Within r²SCAN+rVV10, Mg2NiP2 (space group Immm) is found to have a mass per unit volume of 3.02 g/cc, a ΔE vs. competing phases of 290 meV atom⁻¹, a cohesive energy of 3.55 eV per atom and a DOS at E_F of 0.06 per eV per atom.
HfAl8 (space group I4/mmm) was studied in DFT-PBEsol, where its density of states within about 0.2 eV of the Fermi energy equals 0.466 states/eV per atom.